Simulation summary

[r2SCAN+rVV10] amorphous Ti45Ge32Nb23 oxide (remark: a learned potential made the glass): density ρ = 4.150 g/cm³, E = 86.086 GPa, average cation coordination = 5.078, mean bond length = 1.887 Å, formation energy = -2.677 eV/atom
[r2SCAN] CrGaNi14 in P4/mmm, #123: density ρ = 9.05 g/cm³, E_compound − E_competing phases = 23 meV atom⁻¹, E_coh = 4.51 eV/atom, D(EF) = 0.94 per eV per atom
[r2SCAN+rVV10] Se6SnTl2U2 in C2/m, #12: density ρ = 7.07 g/cm³
[PBEsol] CaTe in P63/mmc, #194: density ρ = 4.417 g/cm³, average distance from each atom to its closest neighbor = 3.161 Å, cell length a = 4.391 Å, length of lattice vector c = 7.553 Å, average distance from the Ca site to its 8 nearest neighbors = 3.315 Å; vs lab value: CaTe (B1, Fm-3m): density = 4.33 g/cm³
[r2SCAN] Al2AuHf3PdPtSb in P3m1, #156: density ρ = 10.96 g/cm³, E_compound − E_competing phases = 55 meV atom⁻¹, E_coh = 5.50 eV/atom
[r2SCAN] CaIrBO5 in P-1: density ρ = 6.45 g/cm³
[r2SCAN] AgB8Hf2In5O24 in P-1, #2: density ρ = 5.86 g/cm³, E_compound − E_competing phases = 37 meV atom⁻¹, E_coh = 6.09 eV/atom
[r2SCAN] CCr2Ir in P63/mmc, #194: density ρ = 11.6 g/cm³
[r2SCAN] Al3CTa5 in P63/mcm, #193: density ρ = 11.95 g/cm³, E_compound − E_competing phases = 42 meV atom⁻¹, E_coh = 6.87 eV/atom, D(EF) = 0.298 per eV per atom
[r2SCAN] Al4Mo2Sc in I4/mmm, #139: density ρ = 4.957 g/cm³, average distance from each atom to its closest neighbor = 2.643 Å, cell length a = 6.608 Å, length of lattice vector c = 5.290 Å, average distance from the Mo site to its 10 nearest neighbors = 2.714 Å
[r2SCAN+rVV10] GeAsSbS glass (atomic ratio Ge:As:Sb:S = 21:14:27:38) (remark: a learned potential made the glass): density ρ = 4.381 g/cm³, E = 29.110 GPa, CN_avg = 2.860, mean bond length = 2.492 Å, formation energy = -0.097 eV/atom
[r2SCAN+U] SrCoSbO5 in C2/c (remark: elastically unstable): density ρ = 5.39 g/cm³
[r2SCAN] Sn2Te3 in R-3m: density ρ = 6.28 g/cm³, E_compound − E_competing phases = 1 meV atom⁻¹, E_coh = 2.87 eV/atom, D(EF) = 0.53 per eV per atom
[r2SCAN] amorphous Co76Cr12P12 (remark: a learned potential made the glass): density ρ = 8.085 g/cm³, CN_avg = 12.24, mean bond length = 2.515 Å, formation energy = 0.042 eV/atom
[r2SCAN] B2Ru5Sc2Zn in P4/mbm, #127: density ρ = 8.69 g/cm³
[r2SCAN] I6TaV in Fdd2, #43: density ρ = 5.09 g/cm³, E_compound − E_competing phases = 40 meV atom⁻¹, E_coh = 3.15 eV/atom